Within PBE+D2, a free-standing 2D crystal of silver copper fluoride (AgCuF4) (space group P21/c) (2-layer-thick film) is found to have a surface ionization potential of 6.9 eV.